First-principles data

When Gd3OSn (Pm-3m, cubic) is calculated with r2SCAN meta-GGA, the total magnetic moment per atom is 0.00 Bohr magnetons per atom.
We ran BEEF-vdW on Fe2As (P4/nmm) (remark: in its own antiferromagnetic order) and found that its total magnetic moment per atom is 0.00 Bohr magnetons per atom.
When Ag2Cl6MnRb (P-1, triclinic) is calculated with r2SCAN+U+rVV10, the total magnetic moment per atom is 0.00 Bohr magnetons per atom.
We ran r2SCAN+rVV10 on Sc2Pd (Fd-3m) and found that its total magnetic moment per atom is 0.00 Bohr magnetons per atom.
When FeMnSnTa (F-43m, cubic) is calculated with r2SCAN meta-GGA, the total magnetic moment per atom is 0.00 Bohr magnetons per atom.
We ran r2SCAN+rVV10 on Ba2AlH7 (C2/c) and found that its total magnetic moment per atom is 0.00 Bohr magnetons per atom.
When La3Y2 (R-3m, rhombohedral) is calculated with r2SCAN meta-GGA, the total magnetic moment per atom is 0.15 Bohr magnetons per atom.
When K2NdO15P5 (Cc, monoclinic) is calculated with r2SCAN meta-GGA (remark: 4f moments left out), the total magnetic moment per atom is 0.00 Bohr magnetons per atom.
When Mn3Na4NbS8 (R-3m, rhombohedral) is calculated with r2SCAN meta-GGA, the total magnetic moment per atom is 0.88 Bohr magnetons per atom.
When CoV (Pm-3m, cubic) is calculated with DFT-LDA, the total magnetic moment per atom is 0.85 Bohr magnetons per atom.
We ran r2SCAN+rVV10 on CsFeNpS3 (Cmcm, orthorhombic) and found that its total magnetic moment per atom is 0.00 Bohr magnetons per atom.
When IrSr3 (Cmcm, orthorhombic) is calculated with rev-vdW-DF2, the total magnetic moment per atom is 0.00 Bohr magnetons per atom.
We ran r2SCAN meta-GGA on cementite-type CCr3 and found that its total magnetic moment per atom is 0.01 Bohr magnetons per atom.
When Zr2PdAu (Pmc21) is calculated with r2SCAN meta-GGA, the total magnetic moment per atom is 0.07 Bohr magnetons per atom.
We ran r2SCAN meta-GGA on Al4CoNb2 (Cm, monoclinic) and found that its total magnetic moment per atom is 0.22 Bohr magnetons per atom.
We ran MS-B86bl on B2CoO4 (C2/c, monoclinic) (remark: not the ground state) and found that its total magnetic moment per atom is 0.43 Bohr magnetons per atom.
We ran r2SCAN meta-GGA on a slab model of the (001) surface of AgFe2Pd6 (~8 Å thick, indexed on the ordered crystal's axes, outermost Fe replaced by Co) and found that its total magnetic moment per atom is 0.69 Bohr magnetons per atom.
When rhombohedral Sb2Se3 (R-3m) is calculated with r2SCAN+D4, the total magnetic moment per atom is 0.00 Bohr magnetons per atom.
We ran LDA (VWN) on CrGa2 (P6/mmm, hexagonal) and found that its total magnetic moment per atom is 0.87 Bohr magnetons per atom.
When RbTiBr3 (P-1) is calculated with r2SCAN+U+rVV10, the total magnetic moment per atom is 0.00 Bohr magnetons per atom.
We ran r2SCAN meta-GGA on BeFeIr3Mg (P3m1, trigonal) and found that its total magnetic moment per atom is 0.00 Bohr magnetons per atom.
We ran HSE06 hybrid DFT on ordered In0.5Al0.5BO3 (R-3, rhombohedral) and found that its total magnetic moment per atom is 0.00 Bohr magnetons per atom.
When FeO4Ru (Pnc2, orthorhombic) is calculated with r2SCAN meta-GGA, the total magnetic moment per atom is 0.00 Bohr magnetons per atom.
When C2InMn4Sn (P-6m2, hexagonal) is calculated with r2SCAN meta-GGA, the total magnetic moment per atom is 0.00 Bohr magnetons per atom.
We ran r2SCAN meta-GGA on CsK2O6 (P6/mmm, hexagonal) and found that its total magnetic moment per atom is 0.00 Bohr magnetons per atom.
When GaHf5Sn3 (P63/mcm, hexagonal) is calculated with r2SCAN meta-GGA, the total magnetic moment per atom is 0.00 Bohr magnetons per atom.
When In3MgSb3Te (R3m, rhombohedral) is calculated with r2SCAN+rVV10, the total magnetic moment per atom is 0.00 Bohr magnetons per atom.
We ran LDA+U on Br2DyH (P63/mmc, hexagonal) and found that its total magnetic moment per atom is 1.25 Bohr magnetons per atom.
We ran r2SCAN meta-GGA on NiPd3Zn2 (Cmmm) and found that its total magnetic moment per atom is 0.00 Bohr magnetons per atom.
When CrMg30NiO32 (P4/mmm, tetragonal) is calculated with r2SCAN+U, the total magnetic moment per atom is 0.09 Bohr magnetons per atom.
When Cs3Sc4Se8 (R-3m, rhombohedral) is calculated with r2SCAN+rVV10, the total magnetic moment per atom is 0.00 Bohr magnetons per atom.
When CrK3O4 (I-42m, tetragonal) is calculated with MGGAC, the total magnetic moment per atom is 0.12 Bohr magnetons per atom.